First-principles data

Compound; Space group; Theory; Result
Ba2YInSe5; #36; r²SCAN+D4; unit cell volume (Z = 4) 1080 Å³
Li4Br3Cl; Pm-3m; PET-OMat-S+D3(BJ) (machine-learned potential); "unit cell volume 148.8 Å³; number of formula units Z 1; volume per atom 18.60 Å³"
KNi2In9; #191; r2SCAN meta-GGA; unit cell volume (Z = 1) 287.2 Å³
chalcopyrite zinc silicon nitride; -; HSE06 hybrid DFT; "unit cell volume 164.2 Å³; number of atoms in the cell 16"
dicobalt silicide (Co2Si); #62; r2SCAN meta-GGA; "unit cell volume (12 atoms) 125.3 Å³; volume per atom 10.44 Å³"
LaNi2P2; #139; MACE-MPA-0 (machine-learned potential); unit cell volume (10 atoms) 152.9 Å³
AgPt7Ge2; #8; DFT (PBEsol); unit cell volume (20 atoms) 320.9 Å³
Y2InPb5; #139; MACE-MPA-0 (machine-learned potential); "unit cell volume (Z = 2) 456.4 Å³; volume per atom 28.52 Å³"
U2Ir2In; #127; MACE-MPA-0 (machine-learned potential); unit cell volume (10 atoms) 209.1 Å³
Cu2SnCl6; #146; r²SCAN+D3(BJ)-ATM+SOC; "unit cell volume (hexagonal axes) 622.9 Å³; number of formula units Z 3"
TaPb2SiGe4; #111; DFT (PBE); unit cell volume (Z = 1) 224.7 Å³
MnTi2O4; Fd-3m; PET-OMat-S (machine-learned potential); "unit cell volume 650.6 Å³; number of formula units Z 8"
ZnAl4As4Se; #160; HSE06 hybrid DFT; "unit cell volume (hexagonal axes) 689.7 Å³; number of atoms in the cell 30"
In3Ge2; R-3m; rVV10; unit cell volume (hexagonal axes, 15 atoms) 377.7 Å³
Co2Mn10S7; #115; r2SCAN meta-GGA; "unit cell volume 353.6 Å³; number of formula units Z 1"
Cu3ZnFe8O16; #115; r²SCAN+U; "unit cell volume 299.0 Å³; number of atoms in the cell 28"
HgTe; P63/mmc; r2SCAN meta-GGA; "unit cell volume 115.4 Å³; number of atoms in the cell 4"
YPt4In; #216; DFT (PBEsol); "unit cell volume 428.9 Å³; number of formula units Z 4; volume per atom 17.87 Å³"
Nb4InC2Se; #187; DFT (PBEsol); "unit cell volume 119.1 Å³; number of formula units Z 1"
Ti6Sn2As; #189; PET-MAD-S 1.6 (machine-learned potential); unit cell volume (Z = 1) 161.4 Å³
Sc9O5Te5; #85; r²SCAN+rVV10; unit cell volume (Z = 2) 709.5 Å³
Be3Cd2Zn2S7; #160; DFT (PBEsol); unit cell volume (hexagonal axes, 42 atoms) 772.1 Å³
HgBeO2; #131; r²SCAN+rVV10; "unit cell volume (Z = 2) 95.28 Å³; volume per atom 11.91 Å³"
MnAu6Zn; #8; r2SCAN meta-GGA; "unit cell volume 269.1 Å³; number of formula units Z 2; volume per atom 16.82 Å³"
BeGa2GeN4; #121; r²SCAN+rVV10; "unit cell volume 163.5 Å³; number of atoms in the cell 16"
BePb2Sn3Te6; #12; DFT (PBEsol); unit cell volume (Z = 2) 719.8 Å³
Sr2LaWO6; #2; r²SCAN+U; unit cell volume (20 atoms) 300.2 Å³
ZnGe5As2; P-4m2; HSE06 hybrid DFT; "unit cell volume (Z = 2) 366.2 Å³; volume per atom 22.89 Å³"
Sc2NO; #15; r²SCAN+D3(BJ); "unit cell volume 352.7 Å³; number of atoms in the cell 32"
D022 ZrAl3; I4/mmm; HSE06 hybrid DFT; unit cell volume (Z = 2) 139.6 Å³
CdZnO2; R-3m; SevenNet-l3i5 (machine-learned potential); "unit cell volume (hexagonal axes) 142.7 Å³; number of formula units Z 3"
LaScAu; P4/nmm; r2SCAN meta-GGA; "unit cell volume 159.1 Å³; number of atoms in the cell 6"